First-principles data

r2SCAN meta-GGA run on CsLaAl4Si4 [P-3m1] finished: unit-cell volume (Z = 2) = 487.0 Å³, volume per atom = 24.35 Å³
Stillinger-Weber (force field) run on Cd2Zn2Se3Te [No. 8] finished: unit-cell volume (16 atoms) = 424.5 Å³